## MgIrZn4 in P6/mmm, no. 191
r²SCAN results
product of resistivity and electron mean free path along the least favourable axis: 21.2 ×10⁻¹⁶ Ω m²

## Na2RaCoV2O8 in P-3
r2SCAN+U results
net magnetic moment μ: 0.21 μB/atom

## Ruddlesden–Popper BaLa2In2O7
r²SCAN results
Ba c-axis RMS displacement at 298 K: 0.089 Å
rms vibrational amplitude of barium in a direction perpendicular to c at 298 K: 0.100 Å
La c-axis RMS displacement at 298 K: 0.067 Å
rms vibrational amplitude of lanthanum in a direction perpendicular to c at 298 K: 0.075 Å
In c-axis RMS displacement at 298 K: 0.073 Å
rms vibrational amplitude of indium in a direction perpendicular to c at 298 K: 0.060 Å

## Mn2Os3C in P-6m2, no. 187
r²SCAN results
E_f: 0.08 eV atom⁻¹

## pyrite-type RuO2
vdW-DF-cx results
B0: 307 GPa
measured: bulk modulus = 399 GPa (cubic Pa-3)

## AgRe2O8 in P-1, no. 2
r2SCAN+rVV10 results
average net Bader charge per Ag atom: 1.23 e
average net Bader charge per Re atom: 2.94 e
average net Bader charge per O atom: -0.89 e

## BaIn2P2 in P21/m
r2SCAN+rVV10 results
hydrostatic pressure coefficient of the energy gap: 38.3 meV/GPa
theoretical bandgap volume deformation potential αV: -1.72 eV
theoretical dE_g^dir/d ln V: -2.25 eV
bulk modulus: 45.0 GPa

## AuBiOTe in P4/nmm, no. 129, at the lattice parameters of AgBiOTe
HISS+SOC results
theoretical minimum direct band gap: 0.316 eV